Computed values

## Na2BaPbBr6 (space group R3)
r²SCAN+rVV10 results
effective mass of conduction electrons within the a–b plane: 1.1 m_e
effective electron mass in the c direction: 1.7 m_e

## CsAgC2 (space group P42/mmc)
r2SCAN results
effective mass of conduction electrons within the a–b plane: 0.49 m_e
effective electron mass in the c direction: 0.43 m_e

## C10H14 (space group P21/c)
r²SCAN+rVV10 results
effective electron mass in the c direction: 1.0 m_e
effective mass of electrons along the crystallographic b axis: 2.2 m_e
me* (⊥ bc): 23 m_e

## Cs3Rb2NaCl6 (space group C2/m)
r²SCAN+rVV10 results
electron mass 6° off the a-axis: 0.43 m_e
effective mass of electrons along the crystallographic b axis: 0.44 m_e
electron m* at 6° relative to the a–b plane normal: 0.45 m_e

## YAg3Se3 (space group P-31m)
r2SCAN results
effective mass of conduction electrons within the a–b plane: 0.19 m_e
effective electron mass in the c direction: 0.13 m_e

## SrCeS3 (space group Pnma)
r2SCAN results
effective mass of electrons along the crystallographic b axis: 17 m_e
electron effective mass along the a axis: 46 m_e

## C11H13BrO2Se (space group Cc)
r²SCAN+rVV10 results
effective electron mass in the c direction: 0.84 m_e
me* (⊥ bc): 11 m_e

## C12H16Br2O2 (space group P-1)
r²SCAN+rVV10 results
electron effective mass me* (14° off the b-axis): 6.6 m_e
electron m* at 14° relative to the a–b plane normal: 10 m_e
conduction-band effective mass 5° off the bc-plane normal: 32 m_e

## C2H6N4O4PRb (space group Fdd2)
r²SCAN+rVV10 results
effective mass of electrons along the crystallographic b axis: 6.8 m_e
electron effective mass along the a axis: 11 m_e
effective electron mass in the c direction: 28 m_e

## Er2O2Se (space group P-3m1)
r2SCAN results
effective mass of conduction electrons within the a–b plane: 0.58 m_e
effective electron mass in the c direction: 0.77 m_e

## KHAs2O6 (space group P21/c)
r2SCAN results
effective mass of electrons along the crystallographic b axis: 0.45 m_e
electron m* at 3° relative to the a–b plane normal: 0.55 m_e
electron mass 3° off the a-axis: 0.74 m_e

## AuInTe2 (space group Pbcn)
r²SCAN+rVV10 results
electron effective mass along the a axis: 0.28 m_e
effective electron mass in the c direction: 0.40 m_e
effective mass of electrons along the crystallographic b axis: 1.1 m_e

## NH4ZnBr3 (space group P1)
r²SCAN+rVV10 results
electron effective mass at 19° from the c axis: 0.38 m_e
effective electron mass at 12° to the [110] direction: 0.41 m_e
effective electron mass at 30° to the [1−10] direction: 0.42 m_e

## K2TcOCl5 (space group Pnma)
r²SCAN+rVV10 results
effective mass of electrons along the crystallographic b axis: 1.4 m_e
electron effective mass along the a axis: 25 m_e

## Ca4Se3Cl2 (space group C2/m)
r²SCAN+rVV10 results
effective mass of electrons along the crystallographic b axis: 0.32 m_e
electron mass 7° off the a-axis: 0.60 m_e
electron m* at 7° relative to the a–b plane normal: 4.5 m_e

## barylite (BaBe2Si2O7) (space group Pnma)
r2SCAN results
effective mass of electrons along the crystallographic b axis: 0.43 m_e
electron effective mass along the a axis: 0.46 m_e
effective electron mass in the c direction: 0.50 m_e